formula	symmetry	functional	excess enthalpy over a mechanical mixture of I-42m SnHg3Se4 and I-42m SnCd3Se4 [meV/atom]
tetragonal SnCdHg2Se4	I-42m, no. 121	PET-MAD-S 1.6 (machine-learned potential)	1.357